Calculated properties

| crystal | space group | theory | result |
|---|---|---|---|
| Pt2CrTiO6 | Pm | r2SCAN+U | maximum local magnetic moment 2.41 μ_B; μ0M 0.00 T; magnitude of the spin polarization at the Fermi level 38 %; E(lowest non-FM order) − E(FM) -28 meV per magnetic atom |
| Mn3PtAs2 | I-42d | r2SCAN | maximum local magnetic moment 3.90 μ_B; μ0M 0.57 T; magnitude of the spin polarization at the Fermi level 85 % |